- BaMgSbF (space group #129): DFT-r2SCAN density 4.82 g/cm³, energy above competing phases -25 meV/atom, cohesive energy 3.99 eV/atom
- Y2Mn3Si5 (space group #8): DFT-r2SCAN states at the Fermi level per eV per atom of its element (Y 4d) 0.40, states at the Fermi level per eV per atom of its element (Mn 3d) 0.81, states at the Fermi level per eV per atom of its element (Si 3p) 0.12
- Ag8Mn7PoF48 (space group #1): r2SCAN+U density 4.68 g/cm³, energy above competing phases 11 meV/atom
- BiInO3 (space group Pna21): DFT-r2SCAN formation energy -1.54 eV/atom